formula  symmetry  case  theory  cubic anharmonic force as a percentage of the harmonic force at classical thermal displacements  Γ_4ph as a percentage of Γ_total for heat-carrying phonons  100 × κ_C/(κ_P + κ_C)
MgFeCrO4  No. 91  at T = 600 K  r²SCAN+U  22  5  6